Simulation summary

When orthorhombic Be₃Hf₂ [No. 63] is calculated with the RPA on formation and cohesion (on r²SCAN's orbitals), the cohesive energy in the random-phase approximation is 4.58 eV per atom and the ΔE_f^RPA is -0.12 eV per atom. We ran the RPA on formation and cohesion (on r²SCAN's orbitals) on Chevrel phase CaMo₆Se₈ and found that its cohesive energy in the random-phase approximation is 4.70 eV per atom and its ΔE_f^RPA is -0.793 eV per atom.